Computed values

* MgO2Zn (P3m1): r2SCAN (remark: signs depend on the cell's orientation) r33 (ionic) -1.79 pm/V, r51 (ionic) 0.53 pm/V, r13 (ionic) 0.33 pm/V, r22 (ionic) 0.22 pm/V
* HLiO3PTl (C2): r2SCAN and r2SCAN+rVV10 (remark: signs depend on the cell's orientation) r43 (ionic) -3.49 pm/V, r22 (ionic) 1.76 pm/V, r32 (ionic) -0.66 pm/V, r52 (ionic) -0.84 pm/V, r12 (ionic) 0.78 pm/V, r41 (ionic) -0.47 pm/V
* MgS2Zn (I-42d): r2SCAN (remark: signs depend on the cell's orientation) r41 (ionic) -0.01 pm/V, r63 (ionic) 0.06 pm/V
* Se4Te2W3 (P-6m2): r2SCAN and r2SCAN+rVV10 (remark: signs depend on the cell's orientation) r22 (ionic) -0.03 pm/V
* Mo3S4Se2 (P3m1): r2SCAN and r2SCAN+rVV10 (remark: signs depend on the cell's orientation) r33 (ionic) 0.03 pm/V, r51 (ionic) -0.05 pm/V, r13 (ionic) 0.00 pm/V, r22 (ionic) 0.03 pm/V
* F6O4STe2 (P2_12_12_1): r2SCAN (remark: signs depend on the cell's orientation) r41 (ionic) -1.87 pm/V, r63 (ionic) -0.07 pm/V, r52 (ionic) 0.29 pm/V
* CaP2SrZn (Cmc2_1): r2SCAN (remark: signs depend on the cell's orientation) r23 (ionic) -2.36 pm/V, r42 (ionic) -1.59 pm/V, r51 (ionic) -0.25 pm/V, r33 (ionic) -0.63 pm/V, r13 (ionic) 0.69 pm/V